Computed values

- orthorhombic Y4PtAl3 (space group #25): r²SCAN unit cell volume 193.1 Å³, number of formula units Z 1
- orthorhombic TiCoAs (space group #62): GGA-PBE unit cell volume (12 atoms) 162.7 Å³
- tetragonal Zr4AgAl3 (space group #139): HISS unit cell volume (Z = 2) 309.5 Å³
- tetragonal KNaPrNbO5 (space group #129): r²SCAN unit cell volume (Z = 2) 274.7 Å³
- cubic K4CuZn3F12 (space group #229): r²SCAN unit cell volume 529.6 Å³, number of formula units Z 2
- α-magnesium dichloride: PBE+D3(BJ) unit cell volume (hexagonal axes, Z = 3) 198.4 Å³
- monoclinic BaSrZr2As4O16 (space group #12): MACE-MPA-0 (machine-learned potential) unit cell volume 787.6 Å³, number of formula units Z 2
- D023 MgAg3 (space group I4/mmm): r²SCAN unit cell volume (Z = 4) 278.7 Å³